First-principles data

KPb2UCl8 (P2/m)
functional: r2SCAN+U
separation of the two highest valence bands in the VBM spin channel: 0.00 eV
energy separation between the spin-up and spin-down valence-band maxima: 2.35 eV

MnNb4Te8 (P63/mmc)
functional: r2SCAN+rVV10
mean atomic volume: 25.6 Å³ per atom

LaMgAu4Ga2 (R-3m)
functional: r²SCAN
average volume of lanthanum atoms by Bader partitioning: 21.6 Å3
average volume of magnesium atoms by Bader partitioning: 5.3 Å3
average volume of gold atoms by Bader partitioning: 25.0 Å3
average volume of gallium atoms by Bader partitioning: 15.7 Å3

Zr2O (P-3m1)
functional: r²SCAN
number of electrons in occupied 4d states per Zr atom: 2.8
barycentre of the filled part of the Zr 4d band referenced to the Fermi energy: -2.03 eV
number of electrons in occupied 2p states per O atom: 4.9
barycentre of the filled part of the O 2p band referenced to the Fermi energy: -7.06 eV

TiTaC2 (R-3m)
functional: Eliashberg theory (on r2SCAN's linear response, with PBEsol's spin-orbit correction)
Sommerfeld constant from r2SCAN with any spin-orbit coupling correction included: 4.12 mJ/(mol K²)
anisotropic Migdal–Eliashberg critical temperature Tc (r²SCAN, SOC-corrected where applicable): 3.5 K
λe-ph: 0.532
superconducting critical temperature Tc (isotropic Migdal–Eliashberg, r2SCAN, with any spin–orbit coupling correction): 3.2 K
spread of the SC gap Δ(k) over the FS (r2SCAN, incl. any SOC correction): 39 %
clean-limit London penetration depth (r2SCAN, with any spin-orbit correction): 39 nm

LiMo2O5(AsO4) (Pmmn), hole transport
functional: HSE06 + spin-orbit coupling
thermoelectric power at 900 K and a carrier density of 1e+18 cm⁻³: 834 μV K⁻¹
thermoelectric power at 900 K and a carrier density of 1e+19 cm⁻³: 636 μV K⁻¹
thermoelectric power at 900 K and a carrier density of 1e+20 cm⁻³: 438 μV K⁻¹
thermoelectric power at 900 K and a carrier density of 1e+21 cm⁻³: 240 μV K⁻¹

CuCoPtS4 (Imma)
functional: GW (G0W0 from r2SCAN)
quasiparticle residue at the top of the valence band: 0.71
quasiparticle residue at the bottom of the conduction band: 0.74
theoretical electronic band gap Eg with SOC included: 1.00 eV

rhombohedral graphite (C) (R-3m)
functional: r2SCAN+rVV10
mean C on-site force constant: 772 N/m

Bi3(TeO6)(BO3) (P63), holes
functional: HSE06 + spin-orbit coupling
thermoelectric power at 300 K and a carrier density of 1e+18 cm⁻³: 569 μV K⁻¹
thermoelectric power at 300 K and a carrier density of 1e+19 cm⁻³: 373 μV K⁻¹
thermoelectric power at 300 K and a carrier density of 1e+20 cm⁻³: 193 μV K⁻¹
thermoelectric power at 300 K and a carrier density of 1e+21 cm⁻³: 71 μV K⁻¹

AgZn3GaS5 (P1)
functional: HSE06
theoretical smallest direct gap: 2.80 eV
calculated density: 4.28 g/cm3
E_compound − E_competing phases: 12 meV atom⁻¹

Rb2KUCl6 (C2/m)
functional: r2SCAN+U
electron DOS mass mde: 0.35 m₀
effective conduction band density of states (300 K): 5.1e+18 cm⁻³
E(next same-spin CB) − E(lowest CB): 0.24 eV
opposite-spin CB edge relative to the overall CB minimum: 0.08 eV
m*_DOS,h: 34 m₀
effective density of states in the valence band at 300 K: 4.9e+21 cm⁻³

RbYbS2 (R-3m), (10-14) surface, ending in S over RbYb
functional: r2SCAN+rVV10
direction-averaged surface stress (tensile positive): 0.6 N/m